Compound & Space group & measured & Method & Result \\
\hline
Pd1 V6 & Cmmm, No. 65 & - & DFT (PBE) & crystal density 6.92 g/cm^3; energy above the lowest-energy combination of other phases 135 meV per atom; cohesion energy 5.09 eV per atom; density of states at the Fermi level 1.61 per eV per atom \\
I3 Mg1 Tl1 & Pm-3m, No. 221 & - & DFT (r2SCAN) & crystal density 5.28 g/cm^3; energy above the lowest-energy combination of other phases 111 meV per atom; cohesion energy 2.44 eV per atom \\
ZrIrGe & Pnma & - & DFT (r2SCAN) & crystal density 11.75 g/cm^3; energy above the lowest-energy combination of other phases -96 meV per atom; cohesion energy 6.53 eV per atom; density of states at the Fermi level 0.58 per eV per atom \\
Tl2ZrS3 & P21/m & - & r2SCAN+rVV10 & crystal density 6.53 g/cm^3; energy above the lowest-energy combination of other phases -19 meV per atom; cohesion energy 4.50 eV per atom \\
CsTaSe6 & C2 & - & r2SCAN+rVV10 & crystal density 5.29 g/cm^3; cohesion energy 3.85 eV per atom \\
L12 TiCo3 & Pm-3m & - & DFT (r2SCAN) & crystal density 8.08 g/cm^3; cohesion energy 4.88 eV per atom; density of states at the Fermi level 0.85 per eV per atom \\
Al3 Cu1 Y1 & I4mm, No. 107 & - & DFT (r2SCAN) & crystal density 4.30 g/cm^3; energy above the lowest-energy combination of other phases -8 meV per atom; cohesion energy 4.25 eV per atom; density of states at the Fermi level 0.26 per eV per atom \\
Cu1 In1 Mn2 Te4 & I-42m, No. 121 & - & DFT (r2SCAN) & crystal density 5.39 g/cm^3; cohesion energy 3.20 eV per atom \\
Na2 O6 Te1 Ti1 & P21/c, No. 14 & - & DFT (r2SCAN) & crystal density 4.84 g/cm^3; energy above the lowest-energy combination of other phases 18 meV per atom; cohesion energy 4.73 eV per atom \\
HfSe2 & R-3m & HfSe2 (P-3m1): density = 7.46 g/cm³ & optB86b-vdW & crystal density 7.26 g/cm^3 \\
C1 N2 Re1 W2 & P4/mmm, No. 123 & - & DFT (r2SCAN) & crystal density 14.21 g/cm^3; cohesion energy 6.75 eV per atom; density of states at the Fermi level 0.38 per eV per atom \\
Cl2 I6 Mg3 Sn1 & P-3m1, No. 164 & - & r2SCAN+rVV10 & crystal density 4.23 g/cm^3; energy above the lowest-energy combination of other phases 71 meV per atom; cohesion energy 2.92 eV per atom \\
ordered Cs0.5Rb0.5NiF3 & Fm-3m, No. 225 & - & r2SCAN+U & crystal density 5.27 g/cm^3; energy above the lowest-energy combination of other phases 34 meV per atom \\
Cr1 F4 Li1 & Cmmm, No. 65 & - & DFT (r2SCAN) & crystal density 3.54 g/cm^3; energy above the lowest-energy combination of other phases 12 meV per atom; cohesion energy 4.56 eV per atom \\
Mg1 Pt1 & P213, No. 198 & - & DFT (r2SCAN) & crystal density 11.33 g/cm^3; energy above the lowest-energy combination of other phases 158 meV per atom; density of states at the Fermi level 0.39 per eV per atom \\
CeAuSb2 & P4/nmm & - & DFT (r2SCAN) & crystal density 9.48 g/cm^3; cohesion energy 3.92 eV per atom \\